Simulation summary

r²SCAN + SOC predicts that holes in Cd5SeS4 (space group No. 160) has a (S²σ/τ)_max at T = 300 K subject to abs(S) ≥ 100 μV/K of 2.4 ×10¹⁰ W/(m K² s) and a (S²σ/τ)_max at T = 600 K subject to abs(S) ≥ 100 μV/K of 7.6 ×10¹⁰ W/(m K² s).

HSE06 + SOC predicts that electrons in the conduction band of K5CuSb2 (space group No. 166) has a highest power factor normalised by the relaxation time at 300 K of 10 ×10¹⁰ W/(m K² s), a highest power factor normalised by the relaxation time at 600 K of 29 ×10¹⁰ W/(m K² s) and a highest power factor normalised by the relaxation time at 900 K of 43 ×10¹⁰ W/(m K² s).

r²SCAN + SOC gives electrons in ZnIn2SnAs4 (space group I-42m) (remark: The undoped crystal's own electrons and holes change the coefficient by 10 μV/K or more up to 10¹⁸ per cm³ at 600 K and up to 10¹⁸ at 900 K, and the second set's often at heavier doping and lower temperature too. Those values hang on the gap, and on giving electrons and holes the same relaxation time. r2SCAN usually makes a gap too narrow. HSE06 gives these bands a gap of 0.49 eV) a (S²σ/τ)_max at T = 600 K subject to abs(S) ≥ 100 μV/K of 1.5 ×10¹⁰ W/(m K² s) and a (S²σ/τ)_max at T = 900 K subject to abs(S) ≥ 100 μV/K of 3.4 ×10¹⁰ W/(m K² s).

r²SCAN + SOC predicts that holes in ScPS4 (space group No. 2) has a highest power factor normalised by the relaxation time at 300 K of 9.1 ×10¹⁰ W/(m K² s), a highest power factor normalised by the relaxation time at 600 K of 19 ×10¹⁰ W/(m K² s) and a highest power factor normalised by the relaxation time at 900 K of 25 ×10¹⁰ W/(m K² s).

HSE06 + SOC gives holes in Cu4TiTe4 (space group No. 121) a (S²σ/τ)_max at T = 300 K subject to abs(S) ≥ 100 μV/K of 7.9 ×10¹⁰ W/(m K² s).

r²SCAN + SOC gives electrons in the conduction band of Ca(AsF6)2 (space group No. 115) a highest power factor normalised by the relaxation time at 300 K of 3.7 ×10¹⁰ W/(m K² s), a highest power factor normalised by the relaxation time at 600 K of 10 ×10¹⁰ W/(m K² s) and a highest power factor normalised by the relaxation time at 900 K of 17 ×10¹⁰ W/(m K² s).

HSE06 + SOC predicts that holes in HgCdSe2 (space group Pmn21) has a highest power factor normalised by the relaxation time at 300 K of 4.8 ×10¹⁰ W/(m K² s), a highest power factor normalised by the relaxation time at 600 K of 16 ×10¹⁰ W/(m K² s) and a highest power factor normalised by the relaxation time at 900 K of 31 ×10¹⁰ W/(m K² s).

r²SCAN + SOC predicts that holes in Ba4AgSb3O12 (space group Im-3m) (remark: The undoped crystal's own electrons and holes change the coefficient by 10 μV/K or more up to 10¹⁹ per cm³ at 600 K and up to 10²⁰ at 900 K, and the second set's often at heavier doping and lower temperature too. Those values, of which some even have their sign reversed, hang on the gap, and on giving electrons and holes the same relaxation time. r2SCAN usually makes a gap too narrow. HSE06 gives these bands a gap of 1.23 eV) has a highest power factor normalised by the relaxation time at 300 K of 13 ×10¹⁰ W/(m K² s), a highest power factor normalised by the relaxation time at 600 K of 31 ×10¹⁰ W/(m K² s) and a highest power factor normalised by the relaxation time at 900 K of 37 ×10¹⁰ W/(m K² s).

r²SCAN + SOC gives electrons in the conduction band of KBePO4 (space group No. 33) a highest power factor normalised by the relaxation time at 300 K of 3.1 ×10¹⁰ W/(m K² s), a highest power factor normalised by the relaxation time at 600 K of 8.5 ×10¹⁰ W/(m K² s) and a highest power factor normalised by the relaxation time at 900 K of 16 ×10¹⁰ W/(m K² s).

r²SCAN + SOC gives electrons in ZnInGaO4 (space group R3m) a highest power factor normalised by the relaxation time at 300 K of 2.0 ×10¹⁰ W/(m K² s), a highest power factor normalised by the relaxation time at 600 K of 5.4 ×10¹⁰ W/(m K² s) and a highest power factor normalised by the relaxation time at 900 K of 9.8 ×10¹⁰ W/(m K² s).

r²SCAN + SOC gives electrons in the conduction band of baddeleyite-type TaON a highest power factor normalised by the relaxation time at 300 K of 5.7 ×10¹⁰ W/(m K² s), a highest power factor normalised by the relaxation time at 600 K of 19 ×10¹⁰ W/(m K² s) and a highest power factor normalised by the relaxation time at 900 K of 34 ×10¹⁰ W/(m K² s).

r²SCAN + SOC predicts that electrons in the conduction band of Ba8In8O19 (space group No. 8) has a highest power factor normalised by the relaxation time at 300 K of 3.1 ×10¹⁰ W/(m K² s), a highest power factor normalised by the relaxation time at 600 K of 8.2 ×10¹⁰ W/(m K² s) and a highest power factor normalised by the relaxation time at 900 K of 13 ×10¹⁰ W/(m K² s).

HSE06 + SOC gives electrons in the conduction band of BaGeSi3O9 (space group No. 188) a highest power factor normalised by the relaxation time at 300 K of 3.1 ×10¹⁰ W/(m K² s), a highest power factor normalised by the relaxation time at 600 K of 8.2 ×10¹⁰ W/(m K² s) and a highest power factor normalised by the relaxation time at 900 K of 15 ×10¹⁰ W/(m K² s).

HSE06 + SOC gives holes in MgGaAlSe4 (space group No. 82) a highest power factor normalised by the relaxation time at 300 K of 11 ×10¹⁰ W/(m K² s), a highest power factor normalised by the relaxation time at 600 K of 29 ×10¹⁰ W/(m K² s) and a highest power factor normalised by the relaxation time at 900 K of 41 ×10¹⁰ W/(m K² s).

r²SCAN + SOC predicts that holes in SrInF5 (space group C2/c) (remark: The holes are so heavy that they may hop rather than move in bands, which the calculation assumes) has a highest power factor normalised by the relaxation time at 300 K of 8.8 ×10¹⁰ W/(m K² s), a highest power factor normalised by the relaxation time at 600 K of 9.6 ×10¹⁰ W/(m K² s) and a highest power factor normalised by the relaxation time at 900 K of 8.8 ×10¹⁰ W/(m K² s).

r²SCAN + SOC predicts that electrons in the conduction band of Y3ONS2 (space group No. 12) has a highest power factor normalised by the relaxation time at 300 K of 9.2 ×10¹⁰ W/(m K² s), a highest power factor normalised by the relaxation time at 600 K of 19 ×10¹⁰ W/(m K² s) and a highest power factor normalised by the relaxation time at 900 K of 30 ×10¹⁰ W/(m K² s).